DFT results

At the HSE level, tetragonal CoZnGeO4 (P4122) shows a theoretical VBM–CBM gap of 3.09 eV. According to r²SCAN+rVV10, trigonal InNi2PdSb (P3m1) (at 10 gigapascals) has a mean atomic volume of 15.2 A^3/atom. At the r²SCAN+rVV10 shifted to the HSE06 gap level, triclinic C14H20CuN4O12Zn (P-1) shows a long-wavelength limit of the optical refractive index n∞ of 1.86, an ion-clamped dielectric constant of 3.46, an optical constant n at 589 nm of 1.98, a long-wavelength Δn of 0.460, a 589 nm birefringence of 0.587 and a photon energy at which the direct absorption coefficient reaches 1 μm⁻¹ of 3.22 eV. At the r²SCAN level, Li3IrF7 (Cm) shows a m*h,b of 18 m_0, a hole eff. mass (6° from [10−1]) of 22 m_0 and a hole eff. mass (18° from [101]) of 42 m_0. According to r²SCAN+U+rVV10 shifted to the HSE06 gap, trigonal Mn3Rb6Cl14 (P3) has a theoretical offset of the absorption onset above the band gap of 0.06 eV, a photon energy at which the direct absorption coefficient reaches 10 μm⁻¹ of 2.83 eV, an optical absorption coefficient for vertical transitions at a wavelength of 589 nm of 1.1 per μm and a maximum theoretical PV efficiency for a 0.5-micrometer-thick absorber (direct absorption only) of 17.0 %. At the r²SCAN with HSE06 band edges level, the La2Ni3/AlN(0001) metal-semiconductor junction (remark: this method failed its lab check) shows a Schottky barrier to the conduction band of 2.60 eV and a Schottky barrier to the valence band of 3.01 eV. At the r²SCAN level, monoclinic IrFe2 (C2/m) shows a Fe spin moment magnitude (with SOC) of 3.01 μB, an Ir spin moment magnitude (with SOC) of 0.62 μB and a total spin moment (SOC included) of 6.44 μB per formula unit. At the r²SCAN+rVV10 shifted to the HSE06 gap level, triclinic C12H34Cl2N2O2 (P-1) shows a refractive index at 589 nm in a direction 26° from the a axis of 1.58, a n at 589 nm along the indicatrix axis 22° from the crystallographic c axis of 1.59 and an index of refraction at 589 nm along a principal axis tilted 45° from b of 1.59. According to HSE, tetragonal HgCuAgGeTe4 (I-4) (+1.6% uniaxial deformation along [110], cell otherwise fixed) has a theoretical VBM–CBM gap of 0.16 eV. At the r²SCAN+U level, trigonal TaMn2Sr3O9 (P-3m1) shows a net spin moment of 0.00 μ_B/atom. At the r²SCAN level, tetragonal AuNiBaP (P4/nmm) shows a plasma frequency of 4.50 eV, an RMS Fermi velocity of 5.28 ×10⁵ m/s, a product of resistivity and mean free path of 14.4 ×10⁻¹⁶ Ω m², a lowest free-carrier plasma energy of 1.55 eV, a largest principal plasma frequency of 5.40 eV and a ρ0λ along the best axis of 10.3 ×10⁻¹⁶ Ω m². At the r²SCAN level, Sr4ZnAl (P4/mmm) shows a formation energy relative to the convex hull of 38 meV atom⁻¹, a cohesive energy of 2.16 eV/atom and a density of 3.21 g cm⁻³. At the HSE06+D3(BJ) level, rhombohedral PbBaBr (R-3m) shows an E_form of -1.58 eV/atom. At the r²SCAN level, monoclinic Ca(SCN)2 (calcium thiocyanate) (C2/c) shows a Ca a-axis RMS displacement at 298 K of 0.134 Å, a square root of the b-axis mean-square displacement of Ca at 298 K of 0.109 Å, a u_rms,∥c(Ca, 298 K) of 0.107 Å, a C a-axis RMS displacement at 298 K of 0.126 Å, a square root of the b-axis mean-square displacement of C at 298 K of 0.111 Å and a u_rms,∥c(C, 298 K) of 0.113 Å. According to r²SCAN with HSE06 band edges, the point defect Mg_Sc in trigonal CsScMo2O8 (cesium scandium double molybdate) (P-3m1) (remark: further charges may be stable) has a ZPL of the conduction-band-to-defect transition (initial charge state 0) of 3.80 eV, a relaxation energy E_rel (electron capture, initial charge 0) of 0.87 eV, a mean phonon energy ħω for electron capture at q = 0 of 71 meV, a classical barrier for electron capture by multiphonon emission at a center of charge 0 of 2.48 eV, a peak emission energy Eem for electron capture at charge 0 (if radiative) of 2.93 eV and a PL band width W(300 K) for electron capture by the 0 state of 0.62 eV. According to r²SCAN, Nb2VRh (P42/mmc) has a nearest-neighbour spacing d(Nb–Nb) of 2.51 Å, a nearest-neighbour spacing d(V–V) of 2.51 Å and a minimum niobium–rhodium bond distance d_min of 2.80 Å. At the r²SCAN level, Nb5Ir7 (Pmm2) shows a plasma frequency of 4.90 eV, an RMS Fermi velocity of 4.00 ×10⁵ m/s, a product of resistivity and mean free path of 9.34 ×10⁻¹⁶ Ω m², a lowest free-carrier plasma energy of 3.05 eV, a largest principal plasma frequency of 6.19 eV and a ρ0λ along the best axis of 5.85 ×10⁻¹⁶ Ω m². According to r²SCAN, Ca2Fe2As2N (C2/m) has an occupation n_3d per Fe atom of 6.5, a Fe 3d-band center vs. VBM (occupied states) of -3.18 eV, an occupation n_4s per As atom of 1.7, an As 4s-band center vs. VBM (occupied states) of -11.15 eV, an occupation n_4p per As atom of 4.4 and an As 4p-band center vs. VBM (occupied states) of -2.99 eV. At the r²SCAN+rVV10 level, monoclinic SmK2P2S7 (C2) shows a compression modulus of 19 GPa. At the r²SCAN level, cubic In2Y6N (Fm-3m) shows a Js of 0.034 T and a Fermi-level spin polarization of -15 %. According to r²SCAN+U, SrV6O11 (Cc) has a modulus of elasticity in shear of 86.3 GPa, a Young's modulus E of 225 GPa, a Poisson's ratio ν of 0.30, a density of 4.95 g cm⁻³, a bulk modulus B of 191 GPa and a universal anisotropic index of 0.13. According to r²SCAN, monoclinic ZrSmF7 (P21) has a specific heat at constant volume at 298 K of 0.513 J/(g K). At the r²SCAN+rVV10 level, TiSi2(010) (Cmcm) deposited on trigonal SrMg2N2(10-11) (remark: this method failed a lab check: work of separation) shows a separation work of 1.48 J m⁻². According to HSE, tetragonal Sr(PF6)2 (strontium hexafluorophosphate) (P-4m2) has a theoretical VBM–CBM gap of 10.21 eV.